First-principles data

TiTaRu2 [Fm-3m] by DFT (PBEsol) -> formation energy -0.53 eV per atom
Y3In3Ga2N8 [Pm], neutral Ga vacancy (site 1 of 2), 32-atom cell by DD-r2SCANH -> computed widest gap near the Fermi level 1.547 eV, computed gap between filled and empty levels 1.547 eV, net spin moment of the cell 3 μB, largest spin moment on one atom 0.721 μB
Ag15Ca2In2 [R-3m, No. 166] by r2SCAN meta-GGA -> states at the Fermi level 0.36 per eV per atom
HfPtSi [F-43m, No. 216] by PET-MAD-S 1.6+D3(BJ) (machine-learned potential) -> lowest optical phonon at the zone centre (negative if imaginary) 188.1 cm⁻¹, mean lattice thermal conductivity at 300 K 32.35 W/(m K), mean lattice thermal conductivity at 300 K with a single isotope of each element 33.67 W/(m K)
LaTe4Y3 [Cmmm, No. 65] by r2SCAN+rVV10 -> mean Bader charge (La) 1.43 e, mean Bader charge (Y) 1.64 e, mean Bader charge (Te) -1.59 e
C20H20Cl4CuN14 [P-1, No. 2] by HSE06 hybrid DFT -> computed least direct gap 2.87 eV
AgInPoSe [I212121] by r2SCAN+rVV10 -> computed band gap 0.00 eV
C14 Laves phase Ru2Sm by r2SCAN meta-GGA -> elastic constant (C11) 209 GPa, elastic constant (C12) 159 GPa, elastic constant (C13) 123 GPa, elastic constant (C33) 222 GPa, elastic constant (C44) 32.4 GPa
In5S5Cl [P21/m] by r2SCAN meta-GGA -> energy above hull 7 meV/atom, cohesive energy 3.35 eV/atom, density 4.76 g/cm³
C2Hf2SiZr2 [Cmcm, No. 63] by r2SCAN meta-GGA -> mean distance from Hf to its 2 nearest neighbours 2.333 Å
(10-10) AuLa3S7Si surface [P6_3, No. 173], terminated by S over S and La, from the bulk band edges by r2SCAN meta-GGA -> surface ionization energy 5.64 eV
SiBi4Te7 [P-3m1], +1.5% biaxial strain in the (0001) plane by rev-vdW-DF2 -> energy relative to the unstrained cell 2.884 meV/atom, mean in-plane stress, positive in tension 0.924 GPa
F6Rb3Tl [I4/mmm, No. 139] by r2SCAN + spin-orbit coupling -> valence spin splitting 0.00 meV, valence spin splitting coefficient α 0.00 eV Å, conduction spin splitting 0.00 meV, conduction spin splitting coefficient α 0.00 eV Å
Au5Mg4Pd [C2/m, No. 12] by r2SCAN meta-GGA -> field gradient Vzz (Pd) -6.48 ×10²¹ V/m², field gradient's asymmetry (Pd) 0.84, quadrupole coupling size (Pd) 103 MHz, highest NQR line (Pd) 28.1 MHz
Al2As3CuGeMgS2 [C222, No. 21] by r2SCAN meta-GGA -> volume 21.6 Å³ per atom
Im-3m Mo(100) on C2/m Al2O3(100) by r2SCAN+rVV10 (remark: this method failed a lab check: work of separation) -> work of separation 1.23 J/m²
C17H26N2O9 [P1] by r2SCAN + spin-orbit coupling -> valence spin splitting 0.00 meV, conduction spin splitting 0.00 meV
(110) Hg2MgS3 surface [Cmc2_1, No. 36], terminated by MgHgS2 over MgHgS2, from the bulk band edges by r2SCAN+rVV10 -> surface ionization energy 6.07 eV
ErK3Se6Y2 [C2/m, No. 12] by r2SCAN+rVV10 (remark: 4f levels left out) -> energy above hull 0.0 meV/atom, density 4.57 g/cm³
CNb2O3Zr2 [Cmmm, No. 65] by PBEsol+DMFT -> largest lasting moment of a d shell in the paramagnet 0.091 μB, largest instantaneous moment of a d shell 1.589 μB, mass enhancement of the quasiparticles 1.087
tribarium diarsenate [R-3m, No. 166], native O interstitial by r2SCAN with HSE06 band edges (remark: further charges may be stable) -> transition level above valence band (+2/+1) 0.67 eV, transition level below conduction band (+2/+1) 5.61 eV, transition level above valence band (+1/0) 1.47 eV, transition level below conduction band (+1/0) 4.81 eV
ordered NaBr0.8Cl0.2 [Immm, No. 71] by r2SCAN + spin-orbit coupling -> valence spin splitting 0.00 meV, valence spin splitting coefficient α 0.00 eV Å, conduction spin splitting 0.00 meV, conduction spin splitting coefficient α 0.00 eV Å
BeTlCl3 [C2/m], (110) surface, 13.6 Å film by r2SCAN meta-GGA -> surface energy 0.13 J/m²
spinel magnesium thioaluminate by r2SCAN+rVV10 -> bulk modulus 89 GPa
ordered Sn0.5Ge2.5C [Cmm2, No. 35] by DFT-LDA -> lowest optical phonon at the zone centre (negative if imaginary) 88.78 cm⁻¹
IrSe6Ti3 [R-3, No. 148] by r2SCAN meta-GGA -> field gradient Vzz (Se) 16.0 ×10²¹ V/m², field gradient's asymmetry (Se) 0.19
Mg6O8Ti [Fm-3m, No. 225] by r2SCAN meta-GGA -> formation energy -3.09 eV per atom
cuprite red copper oxide, Cl-H pair (Cl_O–H_i) by r2SCAN meta-GGA (remark: the host may rearrange around Cl_O(-1); the host may rearrange around H_i(-1)) -> binding energy (positive if they attract) (Cl_O(-1) + H_i(-1) → Cl_O–H_i(-2)) 0.63 eV
C30H32N6NiO4P2S4 [P-1] by r2SCAN+rVV10 -> elastic constant (C11) 16.8 GPa, elastic constant (C12) 2.3 GPa, elastic constant (C13) 10.0 GPa, elastic constant (C22) 18.9 GPa, elastic constant (C23) 10.0 GPa, elastic constant (C33) 38.3 GPa
(105) Cu2HgO4 surface [I4_1/amd, No. 141], terminated by Cu (out of 3 Cu) over 2 O (out of HgO3) and Cu, from the bulk band edges by r2SCAN meta-GGA -> surface ionization energy 7.04 eV
Ni4PtV [F-43m, No. 216] by r2SCAN meta-GGA -> wavelength (dip in reflectance) 400 nm, reflectance (dip in reflectance) 60 %
Ga2Se2Te [Cc, No. 9], holes by r2SCAN + spin-orbit coupling -> highest power factor over relaxation time (300 K) 4.6 ×10¹⁰ W/(m K² s), highest power factor over relaxation time (600 K) 13 ×10¹⁰ W/(m K² s), highest power factor over relaxation time (900 K) 22 ×10¹⁰ W/(m K² s)